Calculated properties

Formula	Space group	Functional	Remark	Result
Mo3WC4	Cm, No. 8	hybrid DFT (HSE06)	-	unit-cell volume 175.7 Å³; number of atoms in the cell 16
Ni3Bi	I4/mmm, No. 139	hybrid DFT (HSE06)	doubtful: it relaxed to a cell whose proportions differ from the given one's by over 8%	volume of the conventional unit cell (8 atoms) 107.2 Å³
YRu2Ga2B	P4/mmm, No. 123	DFT (r2SCAN)	-	unit cell volume 93.54 Å³; number of formula units Z 1
Tb(SO4)(OH)	P21/c, No. 14	DFT (r2SCAN)	-	unit cell volume (Z = 8) 711.7 Å³
KLiBeF4	P63, No. 173	DFT (r2SCAN)	-	volume of the unit cell 187.5 Å³; number of atoms in the cell 14
magnesium boron nitride	P63/mmc, No. 194	DFT (r2SCAN)	-	conventional cell volume (14 atoms) 173.2 Å³
BeZnSeTe	P3m1	RPBE	-	unit cell volume 96.35 Å³; number of atoms in the cell 4; volume per atom 24.09 Å³
YZrInAl	P4mm, No. 99	DFT (r2SCAN)	-	unit cell volume (4 atoms) 91.24 Å³
Sn4Te3S	Pm-3m	DFT (r2SCAN)	-	cell volume 244.3 Å³; number of atoms in the cell 8
CaMoN2	P63/mmc, No. 194	optPBE-vdW	-	unit cell volume (Z = 2) 91.92 Å³
SrPd2Zn2	I4/mmm, No. 139	r²SCAN+rVV10	-	unit cell volume (Z = 2) 195.8 Å³
Ca3Fe2N4	Imm2, No. 44	DFT (r2SCAN)	-	cell volume V 292.5 Å³; number of atoms in the cell 18